Calculated properties

Cd5 Hg1 S1 Te5 (P1) was studied in SevenNet-0 (machine-learned potential), where its unit cell volume equals 416.1 Å³, its number of formula units Z equals 1 and its volume per atom equals 34.68 Å³.
intermetallic ScNi2Ga (Fm-3m) was studied in r²SCAN, where its unit cell volume (Z = 4) equals 214.6 Å³ and its volume per atom equals 13.41 Å³.